Computed values

[PET-OMat, harmonic, on a structure that the potential relaxed and DFT didn't] MnHf2O5 [Cmcm]: MLIP ratio of the top to the bottom of the first phonon gap (1 if gapless) = 1, zero-point energy from a machine-learned potential = 61.1 meV/atom, vibrational entropy at 298 K from a machine-learning potential = 172.0 J/(mol K)
[DFT-r2SCAN] Zn5AgCa2 [Cmcm]: energy above hull (E_hull) = 23 meV/atom, E_coh per atom = 2.06 eV/atom, total DOS at the Fermi energy = 0.43 per eV per atom, band-structure Sommerfeld coefficient γ_band = 8.24 mJ/(mol K²), theoretical density = 5.38 g/cm^3
[PBEsol+DMFT] RhPd [I41/amd], +3% uniaxial strain along [001]: coefficient of the T-linear term in the electronic heat capacity = 11.384 mJ/(mol K²)
[DFT-r2SCAN] Ba6RhPdAu [P-31c]: energy above hull (E_hull) = 10 meV/atom, E_coh per atom = 3.22 eV/atom, total DOS at the Fermi energy = 0.60 per eV per atom, band-structure Sommerfeld coefficient γ_band = 12.69 mJ/(mol K²), theoretical density = 5.07 g/cm^3, energy of formation including the spin-orbit interaction = -0.411 eV/atom
[DFT-r2SCAN] CuCoZr2 [Fm-3m]: energy above hull (E_hull) = 43 meV/atom, E_coh per atom = 5.20 eV/atom, total DOS at the Fermi energy = 0.64 per eV per atom, band-structure Sommerfeld coefficient γ_band = 6.04 mJ/(mol K²), theoretical density = 7.46 g/cm^3
[DFT-r2SCAN] BiNbTi6 [Amm2]: energy above hull (E_hull) = 38 meV/atom, E_coh per atom = 4.66 eV/atom, total DOS at the Fermi energy = 0.97 per eV per atom, band-structure Sommerfeld coefficient γ_band = 18.32 mJ/(mol K²), theoretical density = 6.71 g/cm^3, energy of formation including the spin-orbit interaction = -0.039 eV/atom
[DFT-r2SCAN] IrRh3V4 [Pmc2_1]: energy above hull (E_hull) = 5 meV/atom, E_coh per atom = 5.76 eV/atom, total DOS at the Fermi energy = 0.43 per eV per atom, band-structure Sommerfeld coefficient γ_band = 8.08 mJ/(mol K²), theoretical density = 10.86 g/cm^3, energy of formation including the spin-orbit interaction = -0.488 eV/atom
[PBEsol+DMFT] Fe3Ta2Nb [P4/mmm]: coefficient of the T-linear term in the electronic heat capacity = 59.880 mJ/(mol K²)
[DFT-r2SCAN] Nb8Cu2O21 [C2/m]: constant-volume heat capacity at 50 K = 78 J/(mol K), constant-volume heat capacity at 100 K = 220 J/(mol K), constant-volume heat capacity at 200 K = 450 J/(mol K), constant-volume heat capacity at 298 K = 577 J/(mol K), constant-volume heat capacity at 600 K = 710 J/(mol K), constant-volume heat capacity at 1000 K = 750 J/(mol K)
[PBEsol+DMFT] Mo6SnPt [Pm-3]: coefficient of the T-linear term in the electronic heat capacity = 9.704 mJ/(mol K²)
[DFT-r2SCAN] Nb13Ti3 [Amm2]: energy above hull (E_hull) = 23 meV/atom, E_coh per atom = 6.08 eV/atom, total DOS at the Fermi energy = 1.50 per eV per atom, band-structure Sommerfeld coefficient γ_band = 56.8 mJ/(mol K²), theoretical density = 7.85 g/cm^3
[DFT-r2SCAN] NiMg2Y [Cmcm]: energy above hull (E_hull) = 8 meV/atom, E_coh per atom = 3.26 eV/atom, total DOS at the Fermi energy = 0.58 per eV per atom, band-structure Sommerfeld coefficient γ_band = 5.48 mJ/(mol K²), theoretical density = 3.94 g/cm^3
[DFT-r2SCAN] D022 TaPd3 [I4/mmm]: vib. entropy (50 K) = 12.8 J/(mol K), vib. entropy (100 K) = 48.8 J/(mol K), vib. entropy (200 K) = 105.6 J/(mol K), vib. entropy (298 K) = 143.2 J/(mol K), vib. entropy (600 K) = 211.2 J/(mol K), vib. entropy (1000 K) = 262.0 J/(mol K)
[DFT-r2SCAN] AlGa2Zn8 [C2/m]: energy above hull (E_hull) = 47 meV/atom, E_coh per atom = 1.87 eV/atom, total DOS at the Fermi energy = 0.24 per eV per atom, band-structure Sommerfeld coefficient γ_band = 6.2 mJ/(mol K²), theoretical density = 6.72 g/cm^3
[DFT-r2SCAN] Pt7MgAs2 [I4/mmm]: energy above hull (E_hull) = 53 meV/atom, E_coh per atom = 5.13 eV/atom, total DOS at the Fermi energy = 0.39 per eV per atom, band-structure Sommerfeld coefficient γ_band = 9.2 mJ/(mol K²), theoretical density = 15.71 g/cm^3, energy of formation including the spin-orbit interaction = -0.368 eV/atom
[PBEsol+DMFT] TiOsIn2 [F-43m]: coefficient of the T-linear term in the electronic heat capacity = 0.836 mJ/(mol K²)
[PBEsol+DMFT] Al3NiMg2 [P6_3/mmc]: coefficient of the T-linear term in the electronic heat capacity = 5.148 mJ/(mol K²)
[DFT-r2SCAN] CsPrC2O6 [P-1]: constant-volume heat capacity at 50 K = 49 J/(mol K), constant-volume heat capacity at 100 K = 97 J/(mol K), constant-volume heat capacity at 200 K = 139 J/(mol K), constant-volume heat capacity at 298 K = 163 J/(mol K), constant-volume heat capacity at 600 K = 208 J/(mol K), constant-volume heat capacity at 1000 K = 231 J/(mol K)
[DFT-r2SCAN] Sn12ScCa3 [P4/mmm]: energy above hull (E_hull) = 71 meV/atom, E_coh per atom = 3.41 eV/atom, total DOS at the Fermi energy = 0.32 per eV per atom, band-structure Sommerfeld coefficient γ_band = 12.2 mJ/(mol K²), theoretical density = 6.35 g/cm^3, energy of formation including the spin-orbit interaction = -0.323 eV/atom
[DFT-r2SCAN] TaB [Cmcm]: lowest zone-center optical phonon frequency (negative if imaginary) = 168.2 1/cm, average linear CTE at room temperature = 4.788 10⁻⁶/K, Grüneisen parameter at room temperature = 1.563, heat capacity Cp at room temperature = 37.64 J/(mol K), standard entropy at 298.15 K = 37.50 J/(mol K) [experiment: heat capacity 47.34 J/(mol K) (CrB type)]
[r²SCAN+rVV10] Cs2Ce2CrSe6 [C2/m]: energy above hull (E_hull) = 82 meV/atom, E_coh per atom = 4.35 eV/atom, total DOS at the Fermi energy = 0.96 per eV per atom, band-structure Sommerfeld coefficient γ_band = 25.0 mJ/(mol K²), theoretical density = 4.86 g/cm^3
[DFT-r2SCAN] Sc4PtZn3 [P4/mmm]: energy above hull (E_hull) = 12 meV/atom, E_coh per atom = 3.92 eV/atom, total DOS at the Fermi energy = 0.66 per eV per atom, band-structure Sommerfeld coefficient γ_band = 12.48 mJ/(mol K²), theoretical density = 6.50 g/cm^3, energy of formation including the spin-orbit interaction = -0.643 eV/atom
[r²SCAN+rVV10] InSiS3 [C2/m]: constant-volume heat capacity at 50 K = 27.5 J/(mol K), constant-volume heat capacity at 100 K = 59.0 J/(mol K), constant-volume heat capacity at 200 K = 93.5 J/(mol K), constant-volume heat capacity at 298 K = 108.0 J/(mol K), constant-volume heat capacity at 600 K = 120.0 J/(mol K), constant-volume heat capacity at 1000 K = 123.0 J/(mol K)
[DFT-r2SCAN] V8C7 [P4_332]: constant-volume heat capacity at 50 K = 10 J/(mol K), constant-volume heat capacity at 100 K = 68 J/(mol K), constant-volume heat capacity at 200 K = 182 J/(mol K), constant-volume heat capacity at 298 K = 253 J/(mol K), constant-volume heat capacity at 600 K = 334 J/(mol K), constant-volume heat capacity at 1000 K = 358 J/(mol K)
[DFT-r2SCAN] Ta2ZrHfSi2 [I4mm]: energy above hull (E_hull) = 30 meV/atom, E_coh per atom = 6.95 eV/atom, total DOS at the Fermi energy = 0.40 per eV per atom, band-structure Sommerfeld coefficient γ_band = 5.64 mJ/(mol K²), theoretical density = 10.62 g/cm^3, energy of formation including the spin-orbit interaction = -0.734 eV/atom
[DFT-r2SCAN] ZnGeF6 [R-3]: constant-volume heat capacity at 50 K = 27.2 J/(mol K), constant-volume heat capacity at 100 K = 72.8 J/(mol K), constant-volume heat capacity at 200 K = 132.0 J/(mol K), constant-volume heat capacity at 298 K = 160.8 J/(mol K), constant-volume heat capacity at 600 K = 188.0 J/(mol K), constant-volume heat capacity at 1000 K = 195.2 J/(mol K)
[DFT-r2SCAN] Bi2Zr6As [P-62m]: energy above hull (E_hull) = 0.0 meV/atom, E_coh per atom = 5.25 eV/atom, total DOS at the Fermi energy = 0.73 per eV per atom, band-structure Sommerfeld coefficient γ_band = 15.57 mJ/(mol K²), theoretical density = 8.51 g/cm^3, energy of formation including the spin-orbit interaction = -0.615 eV/atom
[DFT-r2SCAN] Nb2AcK2O7 [I4/mmm]: energy above hull (E_hull) = 0.0 meV/atom, E_coh per atom = 6.12 eV/atom, total DOS at the Fermi energy = 0.09 per eV per atom, band-structure Sommerfeld coefficient γ_band = 2.6 mJ/(mol K²), theoretical density = 5.65 g/cm^3, energy of formation including the spin-orbit interaction = -2.950 eV/atom
[DFT-r2SCAN] compound Cu10Sn3: excess volume relative to the pure elements = -8.57 %, formation enthalpy = 2.46 kJ/mol, energy relative to competing phases = 32 kJ/mol, elastic modulus (E) = 135 GPa, B0 = 128 GPa, shear modulus G = 51 GPa
[PBEsol+DMFT] Rh21CoPt2 [Immm]: coefficient of the T-linear term in the electronic heat capacity = 108.70 mJ/(mol K²)
[PET-OMAD-S (machine-learned potential)] In4PAsN2 [P-42m]: lowest zone-center optical phonon frequency (negative if imaginary) = 74.27 1/cm, average linear CTE at room temperature = 5.655 10⁻⁶/K, Grüneisen parameter at room temperature = 0.814, heat capacity Cp at room temperature = 175.68 J/(mol K), standard entropy at 298.15 K = 238.16 J/(mol K)
[DFT-r2SCAN] Eu2BN2Br [R-3m]: constant-volume heat capacity at 50 K = 48.0 J/(mol K), constant-volume heat capacity at 100 K = 78.6 J/(mol K), constant-volume heat capacity at 200 K = 107.4 J/(mol K), constant-volume heat capacity at 298 K = 120.0 J/(mol K), constant-volume heat capacity at 600 K = 136.2 J/(mol K), constant-volume heat capacity at 1000 K = 143.4 J/(mol K)